First-principles data

r2SCAN run on Sm₂Pt₃Ge₅ (Ibam) (remark: 4f levels left out) finished: E_above_hull = 20 meV/atom, D(E_F) = 0.25 per eV per atom, bare Sommerfeld coefficient = 5.9 mJ/(mol K²), theoretical density = 10.98 g/cm³, spin-orbit-corrected formation energy per atom = -0.848 eV per atom
PBEsol+DMFT run on Cr₉Ir (C2/m) finished: Sommerfeld constant = 36.80 mJ/(mol K²)